First-principles data

Calculations on CaSbNO2 (space group Ima2, orthorhombic) with revPBE0 yield a unit-cell volume (20 atoms) of 250.4 Å³.